Calculated properties

With GGA-PBE, we obtain for InBAlAs3 [Imm2] a volume of the conventional unit cell of 263.9 Å³ and a number of atoms in the cell of 12.